{"compound": "LaMnSbO6", "space_group": "P312", "method": "r²SCAN+U", "rms displacement along one axis at 298 K (La) [Å]": 0.078, "rms displacement along one axis at 298 K (Mn) [Å]": 0.063, "rms displacement along one axis at 298 K (Sb) [Å]": 0.061, "rms displacement along one axis at 298 K (O) [Å]": 0.085}
{"compound": "AcS2", "space_group": "P21/c", "method": "DFT-r2SCAN", "energy of formation [eV/atom]": -2.17}
{"compound": "Pd4AgSn", "space_group": "C2/m", "method": "DFT-r2SCAN", "permittivity at 633 nm (ε1)": -8.1, "permittivity at 633 nm (ε2)": 14}
{"compound": "Os2HfGe", "space_group": "Fm-3m", "method": "DFT-r2SCAN", "shear modulus [GPa]": 101, "Young's modulus [GPa]": 267}
{"compound": "AgCrF6", "space_group": "P-1", "method": "r²SCAN+U", "field gradient Vzz (Ag) [×10²¹ V/m²]": -18.4, "field gradient's asymmetry (Ag)": 0.36, "field gradient Vzz (Cr) [×10²¹ V/m²]": -7.79, "field gradient's asymmetry (Cr)": 0.85, "quadrupole coupling size (Cr) [MHz]": 28.3, "highest NQR line (Cr) [MHz]": 15.7}
{"compound": "tetragonal FeO2 (iron dioxide)", "space_group": "#102", "system": "-0.8% [100] uniaxial strain", "method": "DFT-r2SCAN", "net moment [μB/atom]": 0.00}
{"compound": "trigonal CuScTe2", "space_group": "#156", "method": "DFT-r2SCAN", "theoretical band gap [eV]": 0.43}
{"compound": "rock-salt ZrC", "space_group": "Fm-3m", "method": "DFT-r2SCAN", "interband ε2 (3 eV)": 10, "interband ε2 (5 eV)": 9.2}
{"compound": "CoGe2", "space_group": "Cmce", "method": "DFT-r2SCAN", "net moment [μB/atom]": 0.00}
{"compound": "monoclinic KMnTiCl6", "space_group": "#15", "method": "r²SCAN+U+rVV10", "electron mass (at 4° from the normal to the bc plane) [m_e]": 7.6, "electron mass (at 4° from c) [m_e]": 40}
{"compound": "BaAg5Sn2", "space_group": "Immm", "method": "DFT-r2SCAN", "theoretical band gap [eV]": 0.00}
{"compound": "tetragonal SrLaMg2Rh", "space_group": "#123", "method": "DFT-r2SCAN", "electrons per atom (filled shells, La 5d)": 2.8, "band centre from the Fermi level (filled shells, La 5d) [eV]": -1.71, "electrons per atom (filled shells, La 4f)": 0.2, "band centre from the Fermi level (filled shells, La 4f) [eV]": -1.66, "electrons per atom (filled shells, Rh 4d)": 8.6, "band centre from the Fermi level (filled shells, Rh 4d) [eV]": -2.54}
{"compound": "BaAg", "space_group": "Pnma", "system": "(010) surface, 9.7 Å film", "method": "DFT-r2SCAN", "work function [eV]": 2.46}
{"compound": "hexagonal La2Pd7Al12", "space_group": "#174", "method": "DFT-r2SCAN", "bulk modulus [GPa]": 119}
{"compound": "MnFe2Pt3", "space_group": "P2/m", "system": "on the lattice of MnFe2Ni3", "method": "optB88-vdW", "remark": "doubtful", "net moment [μB/atom]": 0.32}
{"compound": "tetragonal MgAg2GeS4", "space_group": "#111", "method": "PET-OMAD-S (machine-learned potential)", "shear modulus (Hill average) [GPa]": 18.95, "Young's modulus (Hill average) [GPa]": 51.62, "elastic constant C11 [GPa]": 78.21, "elastic constant C12 [GPa]": 53.63, "elastic constant C13 [GPa]": 54.40, "elastic constant C33 [GPa]": 79.75}
{"compound": "tetragonal LaNi12", "space_group": "#139", "method": "DFT-r2SCAN", "mean Bader basin volume (La) [Å³]": 18.4, "mean Bader basin volume (Ni) [Å³]": 11.7}
{"compound": "trigonal KBiMnBr6", "space_group": "#163", "method": "r²SCAN+U+rVV10", "hole mass (in the ab plane) [m_e]": 19, "hole mass (along c) [m_e]": 29}
{"compound": "tetragonal MnNiZn2", "space_group": "#139", "method": "DFT-r2SCAN", "quadrupole coupling size (Ni) [MHz]": 16.8, "highest NQR line (Ni) [MHz]": 8.41, "field gradient Vzz (Zn) [×10²¹ V/m²]": -2.37, "field gradient's asymmetry (Zn)": 0.00, "quadrupole coupling size (Zn) [MHz]": 6.99, "highest NQR line (Zn) [MHz]": 2.10}
{"compound": "trigonal InAl3N3P", "space_group": "#156", "method": "DFT-r2SCAN", "volume [Å³/atom]": 13.9}
{"compound": "monoclinic Y2SnTe4", "space_group": "#12", "system": "hole transport", "method": "HSE06 + spin-orbit coupling", "Seebeck coefficient at 900 K (doping 1e+18 per cm³) [μV/K]": 198, "Seebeck coefficient at 900 K (doping 1e+19 per cm³) [μV/K]": 384, "Seebeck coefficient at 900 K (doping 1e+20 per cm³) [μV/K]": 209, "Seebeck coefficient at 900 K (doping 1e+21 per cm³) [μV/K]": 75}
{"compound": "orthorhombic RhPt", "space_group": "#59", "method": "DFT-r2SCAN", "reflectance (450 nm) [%]": 77, "reflectance (550 nm) [%]": 81, "reflectance (633 nm) [%]": 81, "reflectance (650 nm) [%]": 81}
{"compound": "ZrTa2PdZn2", "space_group": "I4mm", "method": "vdW-DF-C09", "remark": "doubtful: it includes the strain energy of another functional's geometry", "energy of mixing from Zr3PdZn2 and Ta3PdZn2 in the P4/mmm structure [meV/atom]": 18.45}
{"compound": "BiScNpO6", "space_group": "P-31c", "method": "r²SCAN shifted to the HSE06 gap", "refractive index at 589 nm (across c)": 2.45, "refractive index at 589 nm (along c)": 2.35}